## Ru7Ba2O18 in P-1
DFT (r2SCAN) results
distance to the next valence band of its spin: 0.00 eV

## SrF3 in P21/m
DFT (r2SCAN) results
distance to the next valence band of its spin: 0.02 eV

## Mg2TaMoO6 in R3
r2SCAN+U results
distance to the next valence band of its spin: 0.00 eV

## RbNaTcBr6 in P-31c
r2SCAN+rVV10 results
distance to the next valence band of its spin: 0.00 eV